Q: What does r2SCAN+rVV10 give for C10H8CaCuO11 (space group C2/c)?
A: The Cu atomic magnetic moment μ(Cu) is 0.72 μB.

Task: estimate the r2SCAN+rVV10 result for LiTlPu2Te4 (space group No. 8).
Answer: enthalpy of formation -1.15 eV atom⁻¹

Task: estimate the DFT-r2SCAN result for Mg4Pd2Ga5 (space group No. 10).
Answer: C46 6.2 GPa

Q: What does HSE12s give for Na2MgZnAs2 (space group No. 115)?
A: The min. optical phonon freq. at Γ (imag. as negative) is 80.01 cm⁻¹.

Task: estimate the DFT-r2SCAN result for Bi3ScTi3O12 (space group No. 7).
Answer: formation energy relative to the convex hull 8 meV/atom, atomisation energy per atom 5.72 eV atom⁻¹, crystal density 7.09 g/cm^3 and spin-orbit-corrected formation energy per atom -2.535 eV atom⁻¹

Q: What does r2SCAN+rVV10 give for amorphous Ge32S38Te30 (remark: a learned potential made the glass; its conductivities tend to be high)?
A: The Cahill minimum lattice thermal conductivity at 300 K is 0.31 W m⁻¹ K⁻¹, the Cahill–Pohl κ_min in the high-temperature limit is 0.32 W m⁻¹ K⁻¹, the vL is 2.58 km/s and the transverse sound velocity vt is 1.46 km/s.

Task: estimate the HSEsol result for Fe2NiGa (space group F-43m).
Answer: min. optical phonon freq. at Γ (imag. as negative) 211.1 cm⁻¹

Q: What does r2SCAN+rVV10 give for La3ScSe6 (space group No. 148)?
A: The crystal density is 5.03 g/cm^3, the energy above the lowest-energy combination of other phases is 91 meV/atom and the atomisation energy per atom is 5.50 eV atom⁻¹.